Simulation summary

With strained cells' levels (r2SCAN, without spin-orbit coupling), we obtain for hexagonal indium monotelluride in P6$_{3}$/mmc a valence-band deformation potential of 2.5 eV.

With strained cells' levels (r2SCAN, without spin-orbit coupling), we obtain for NaSb5Te8 in P2/m (temperature: 600, bands: hse06, carriers: holes, doping: 19) a valence-band deformation potential of 3.9 eV.

Calculations on rock-salt lead telluride in Fm$\bar{3}$m (temperature: 600, bands: hse06, carriers: holes, doping: 19) with strained cells' levels (r2SCAN, without spin-orbit coupling) yield a valence-band deformation potential of 2.8 eV.

Calculations on orthorhombic bismuth tantalate in Pnna with strained cells' levels (r2SCAN, without spin-orbit coupling) yield a valence-band deformation potential of 2.0 eV.

Calculations on tetragonal Cu$_{2}$MgGeTe$_{4}$ in I$\bar{4}$2m with strained cells' levels (r2SCAN, without spin-orbit coupling) yield a valence-band deformation potential of 1.6 eV.

Calculations on rhombohedral As$_{2}$Te$_{2}$Se in R$\bar{3}$m (temperature: 600, bands: hse06, carriers: holes, doping: 19) with strained cells' levels (r2SCAN, without spin-orbit coupling) yield a valence-band deformation potential of 3.0 eV.

With strained cells' levels (r2SCAN, without spin-orbit coupling), we obtain for orthorhombic KCuZrS$_{3}$ in Cmcm a valence-band deformation potential of 2.4 eV.

With strained cells' levels (r2SCAN, without spin-orbit coupling), we obtain for rhombohedral stannum indium sulfide in R3m a valence-band deformation potential of 1.5 eV.